crystal; space group; functional; result
TiNbC2; R-3m, no. 166; r2SCAN; "first-neighbor distance r(Ti–C) 2.19 Å; first-neighbor distance r(Nb–C) 2.22 Å"
TiFe4Au; F-43m, no. 216; r2SCAN; "nearest-neighbour Fe–Fe distance 2.40 Å; first-neighbor distance r(Ti–Fe) 2.84 Å; first-neighbor distance r(Fe–Au) 2.85 Å"
Ba2MnPd3As4; P-4m2, no. 115; r2SCAN; "first-neighbor distance r(Pd–As) 2.55 Å; first-neighbor distance r(Mn–As) 2.64 Å; first-neighbor distance r(Ba–As) 3.41 Å"
Ag6ZnAl3; P21/m, no. 11; r2SCAN; "first-neighbor distance r(Ag–Al) 2.72 Å; first-neighbor distance r(Ag–Zn) 2.77 Å"
La6Ag5Sb; Immm, no. 71; r2SCAN; "first-neighbor distance r(La–Ag) 3.21 Å; first-neighbor distance r(La–Sb) 3.32 Å"
BaMoO4; C2/m, no. 12; r2SCAN; "first-neighbor distance r(Mo–O) 1.76 Å; first-neighbor distance r(Ba–O) 2.64 Å"
Mg3CrI8; C2/m, no. 12; r2SCAN+U+rVV10; "first-neighbor distance r(Cr–I) 2.77 Å; first-neighbor distance r(Mg–I) 2.88 Å"
V4ZnAlN2; P-6m2, no. 187; r2SCAN; "first-neighbor distance r(V–N) 1.99 Å; first-neighbor distance r(V–Zn) 2.72 Å; first-neighbor distance r(V–Al) 2.73 Å"
Cs2ZnFe3F12; C2/m; r2SCAN+U; "first-neighbor distance r(Fe–F) 1.92 Å; first-neighbor distance r(Zn–F) 1.99 Å; first-neighbor distance r(Cs–F) 3.12 Å"
AcCuZr2N4; Cmcm, no. 63; r2SCAN; "first-neighbor distance r(Cu–N) 1.98 Å; first-neighbor distance r(Zr–N) 2.14 Å; first-neighbor distance r(Ac–N) 2.51 Å"
C16H14Cl2Cu2N2O2; P21/c, no. 14; r2SCAN+rVV10; "first-neighbor distance r(H–C) 1.08 Å; first-neighbor distance r(C–O) 1.23 Å; first-neighbor distance r(N–C) 1.34 Å; first-neighbor distance r(N–Cu) 1.96 Å; first-neighbor distance r(Cu–Cl) 2.31 Å"
SrPd5Ge2; Immm, no. 71; r2SCAN; "first-neighbor distance r(Pd–Ge) 2.43 Å; first-neighbor distance r(Sr–Ge) 3.26 Å"
ThAm2O6; P-3m1, no. 164; r2SCAN; "first-neighbor distance r(Am–O) 2.30 Å; first-neighbor distance r(Th–O) 2.38 Å"
Te3Se4; C2/m, no. 12; r2SCAN+rVV10; first-neighbor distance r(Te–Se) 2.65 Å
Fr4AuBr3; Cmmm, no. 65; r2SCAN+rVV10; "first-neighbor distance r(Fr–Au) 3.64 Å; first-neighbor distance r(Fr–Br) 3.67 Å"
Fe2MnGa; Immm, no. 71; r2SCAN; "nearest-neighbour Fe–Fe distance 2.55 Å; first-neighbor distance r(Mn–Ga) 2.55 Å"
RbAuBr2; R-3m, no. 166; r2SCAN+rVV10; "first-neighbor distance r(Au–Br) 2.39 Å; first-neighbor distance r(Rb–Br) 3.41 Å"
Mn2HfF8; C2/m, no. 12; r2SCAN+U; "first-neighbor distance r(Hf–F) 1.99 Å; first-neighbor distance r(Mn–F) 2.09 Å"
C10H10AgN3O5; P-1, no. 2; r2SCAN+rVV10; "first-neighbor distance r(O–H) 0.99 Å; first-neighbor distance r(C–H) 1.08 Å; first-neighbor distance r(O–N) 1.23 Å; first-neighbor distance r(C–N) 1.34 Å; first-neighbor distance r(C–O) 1.34 Å; first-neighbor distance r(Ag–N) 2.13 Å"
ordered LaZn2Ge1.5Si0.5; P-4m2, no. 115; r2SCAN; "first-neighbor distance r(Zn–Ge) 2.45 Å; first-neighbor distance r(Zn–Si) 2.52 Å; first-neighbor distance r(La–Ge) 3.29 Å"
Pb3O(OH)2I2; C2/m; r2SCAN; "first-neighbor distance r(O–H) 0.97 Å; first-neighbor distance r(Pb–O) 2.34 Å; first-neighbor distance r(Pb–I) 3.23 Å"
CuAmW2O8; P-1; r2SCAN; "first-neighbor distance r(W–O) 1.75 Å; first-neighbor distance r(Cu–O) 1.87 Å; first-neighbor distance r(Am–O) 2.34 Å"
CdBeSe2; I-42d, no. 122; r2SCAN; "first-neighbor distance r(Be–Se) 2.25 Å; first-neighbor distance r(Cd–Se) 2.65 Å"
Cu3O4; P21/c, no. 14; r2SCAN; first-neighbor distance r(Cu–O) 1.85 Å